Simulation summary

r2SCAN + spin-orbit coupling predicts that trigonal TlMnGaF6 (space group P312, trigonal) has a spin magnetization of 0.39 T.

r2SCAN + spin-orbit coupling predicts that monoclinic Ta2CoAs (space group P2_1/m, monoclinic) has a spin magnetization of 0.14 T.

r2SCAN + spin-orbit coupling gives Ti3VS4 (space group P2/m) a spin magnetization of 0.08 T.

r2SCAN + spin-orbit coupling predicts that monoclinic VF3 (space group P2_1/c, monoclinic) has a spin magnetization of 0.47 T.

r2SCAN + spin-orbit coupling predicts that orthorhombic VFeCu (space group Cmcm, orthorhombic) has a spin magnetization of 0.15 T.

r2SCAN + spin-orbit coupling predicts that V2CrRh9 (space group P4/mmm) has a spin magnetization of 0.13 T.

r2SCAN + spin-orbit coupling gives orthorhombic WFe5Pt6 (space group Cmmm, orthorhombic) a spin magnetization of 1.10 T.

r2SCAN + spin-orbit coupling predicts that monoclinic MgNi11 (space group C2/m, monoclinic) has a spin magnetization of 0.64 T.